Calculated properties

At the DFT-HSE06 level, TaW3Si2C6 (P3m1) shows an E_form of 0.36 eV per atom.

According to DFT-r2SCAN, Rh6WMg5 (Immm) has an E_form of -0.51 eV per atom.

According to DFT-HSE06, CdP4 (cadmium tetraphosphide) (P21/c) has an E_form of -0.13 eV per atom.

At the r2SCAN+D3(BJ)-ATM level, RuSc6P2 (P-62m) shows an E_form of -0.95 eV per atom.

At the DFT-r2SCAN level, HfSc (P-6m2) shows an E_form of 0.04 eV per atom.

At the DFT-r2SCAN level, Mg3ZnTe4 (P-43m) shows an E_form of -0.92 eV per atom.

At the DFT-r2SCAN level, AgY2O4 (I4/mmm) shows an E_form of -2.70 eV per atom.

At the MACE-MPA-0+D3(BJ) (machine-learned potential) level, Al4SeS3 (Cm) shows an E_form of -0.82 eV per atom.

At the DFT-r2SCAN level, Zr2Y2O5Se2 (I4/mmm) shows an E_form of -3.27 eV per atom.

At the r2SCAN+rVV10 level, Sr2Sn2N (P21/m) shows an E_form of -0.65 eV per atom.

According to DFT-PBEsol, GeTa3C3Sn (Amm2) has an E_form of 0.39 eV per atom.

According to MS2, SnGe (P63mc) (remark: doubtful: it includes the strain energy of another functional's geometry) has an E_form of 0.05 eV per atom.

According to DFT-r2SCAN, CdY6Si2 (Immm) has an E_form of -0.55 eV per atom.

According to optPBE-vdW, Ti4N (Pm-3m) has an E_form of -0.79 eV per atom.

According to PET-MAD-S 1.6 (machine-learned potential), Ru2ZrSb (P4/mmm) has an E_form of -0.46 eV per atom.

At the DFT-r2SCAN level, Ga2RuHf (P21/m) shows an E_form of -0.51 eV per atom.

At the DFT-r2SCAN level, Ag2SrGeSe2S2 (C2) shows an E_form of -0.83 eV per atom.

At the DFT-r2SCAN level, LaSr2O3 (P-3m1) shows an E_form of -2.96 eV per atom.

At the r2SCANh level, Sn6Tl6MgCs6 (R-3) shows an E_form of -0.26 eV per atom.

According to r2SCAN+SOC, La4RhPd (P4/mcc) (remark: doubtful: it includes the strain energy of another functional's geometry) has an E_form of -0.52 eV per atom.

At the r2SCAN+rVV10 level, Tl2SnCl6 (thallium hexachlorostannate) (Fm-3m) shows an E_form of -1.31 eV per atom.

According to optB88-vdW, VTiGe (P4/nmm) (remark: doubtful: it includes the strain energy of another functional's geometry) has an E_form of -0.51 eV per atom.

As measured, K2CrO4 (Pnma) has a formation enthalpy of -333.4 kcal/mol (291 K). At the rVV10 level, tarapacaite (potassium chromate) shows an E_form of -2.20 eV per atom.

At the RPA@r2SCAN level, K3HF2 (Immm) shows an E_form of -2.04 eV per atom.

At the DFT-r2SCAN level, Ta2Ru3 (C2/m) shows an E_form of -0.40 eV per atom.

At the r2SCAN+U level, AlFe3O6 (Pna21) shows an E_form of -2.09 eV per atom.

According to r2SCAN+rVV10, SnInAu (R3m) (remark: doubtful: it includes the strain energy of another functional's geometry) has an E_form of -0.04 eV per atom.

At the PET-MAD-S 1.6 (machine-learned potential) level, ZnMg2SeTe2 (I-4m2) shows an E_form of -1.03 eV per atom.

At the r2SCAN+rVV10 level, C12H2AgCl2N4 (P2/c) shows an E_form of 0.27 eV per atom.

According to B3LYP, Sr4V2O21Se6 (Fdd2) has an E_form of -1.89 eV per atom.

According to r2SCAN+rVV10, CdCaRb2As2 (P-4m2) has an E_form of -0.84 eV per atom.

According to DFT (LDA), PtCr3 (Pm-3m) has an E_form of 0.03 eV per atom.